Simulation summary

Within r²SCAN+rVV10, HgCl [P21/c] is found to have an enthalpy of formation of -0.72 eV per atom. Measurements on Hg2Cl2 (calomel, I4/mmm) find a formation enthalpy of -264.9 kJ/mol (298.15 K). Within r²SCAN, MnCrSe2Br [Pnma] is found to have an enthalpy of formation of -0.86 eV per atom. Within r²SCAN+D4, Si2H6ClF [P2_1] is found to have an enthalpy of formation of -0.59 eV per atom. Within r²SCAN, LiOsMoO6 [R3] is found to have an enthalpy of formation of -1.73 eV per atom.